DFT results

| Formula | Symmetry | Case | Theory | Result |
|---|---|---|---|---|
| LuPS4 | No. 14 | - | r2SCAN+rVV10 | ΔE_rxn for hydrolytic decomposition yielding H2S -0.97 eV per H₂O |
| SrMg5As4 | No. 164 | carriers: electrons | a calculation of masses (PBEsol's bands fitted to HSE06's, without spin-orbit coupling) | HSE06 electron effective mass along the lightest direction 0.28 m₀; m_e* (HSE06, heaviest direction) 1.80 m₀; m*_DOS,e (HSE06) 1.71 m₀; assured HSE06 electron DOS effective mass 1.71 m₀; N_v*K* (electrons, HSE06) 9.3; assured electron complexity factor (HSE06) 9.3 |